Simulation summary

Compound; Space group; Method; Result
InGa2Al3P6; P3m1; DFT (r2SCAN); "volume of the conventional unit cell 255.3 Å³; number of formula units Z 1"
Mg5AlIn; C2/m; PET-MAD-S 1.6 (machine-learned potential); "volume of the conventional unit cell 615.6 Å³; number of formula units Z 4"
GeSi3; Fmm2; DFT (PBEsol); "volume of the conventional unit cell 348.7 Å³; number of formula units Z 4"
Pd3Al; Pm-3m; OFR2; "volume of the conventional unit cell 57.18 Å³; number of formula units Z 1; volume per atom 14.29 Å³"
CuInSn6; R-3; SG4; volume of the conventional unit cell (hexagonal axes, 24 atoms) 597.2 Å³
Nb3Pd; Pm-3n; DFT (r2SCAN); volume of the conventional unit cell (8 atoms) 138.6 Å³
Mo2TiSe6; C2/m; rev-vdW-DF2; "volume of the conventional unit cell 380.2 Å³; number of atoms in the cell 18"
In4SbPBi2; I-4; HSEsol; volume of the conventional unit cell (16 atoms) 525.4 Å³
AgBr3; R-3m; DFT (r2SCAN); "volume of the conventional unit cell (hexagonal axes) 375.9 Å³; number of atoms in the cell 12"
ZnSe; P63/mmc; PBE+D4; "volume of the conventional unit cell 75.15 Å³; number of formula units Z 2"
Mg4NbRh4Ga; Cmmm; DFT (r2SCAN); "volume of the conventional unit cell (Z = 2) 320.2 Å³; volume per atom 16.01 Å³"
NaAuTe; P63/mmc; HSE06+D3; "volume of the conventional unit cell 142.0 Å³; number of formula units Z 2"
Cs2AgAsSe4; Fddd; DFT (PBE); volume of the conventional unit cell (Z = 8) 2440 Å³
NaIn2PaTe4; P2/m; r²SCAN+rVV10; volume of the conventional unit cell (8 atoms) 260.5 Å³
Ni6ZnSn; P-6m2; DFT (r2SCAN); "volume of the conventional unit cell 94.88 Å³; number of formula units Z 1"
Ba2AuO2Br; R-3m; SCAN; "volume of the conventional unit cell (hexagonal axes) 483.7 Å³; number of formula units Z 3; volume per atom 26.87 Å³"
Ga2O3; Ia-3; r²SCAN+D3(BJ); volume of the conventional unit cell (Z = 16) 788.9 Å³
AgTlGeBr6; P312; hybrid DFT (HSE06); "volume of the conventional unit cell 310.2 Å³; number of formula units Z 1; volume per atom 34.47 Å³"
Sr3CaS4; Cmmm; hybrid DFT (HSE06); "volume of the conventional unit cell 422.9 Å³; number of formula units Z 2"
ordered LaPtI0.5Br0.5; C2/m; r²SCAN+D3(BJ); "volume of the conventional unit cell (24 atoms) 746.2 Å³; volume per atom 31.09 Å³"
Na2ZnGeCl6; R3; PET-OMAD-S (machine-learned potential); volume of the conventional unit cell (hexagonal axes, Z = 3) 771.4 Å³
La3FeGe; P4mm; N12; "volume of the conventional unit cell 131.8 Å³; number of atoms in the cell 5"
PtNi2CuAl6; P3m1; DFT (r2SCAN); "volume of the conventional unit cell 144.6 Å³; number of atoms in the cell 10; volume per atom 14.46 Å³"
NaLiSr2F6; Fm-3m; DFT (PBE); "volume of the conventional unit cell 517.6 Å³; number of formula units Z 4; volume per atom 12.94 Å³"